Simulation summary

orthorhombic Fe6ZrSi6 in Cmmm by PBEsol => magnetic moment 0.00 μB per formula unit
hexagonal Be3SrO4 in P-62c by r2SCAN => magnetic moment 0.00 μB per formula unit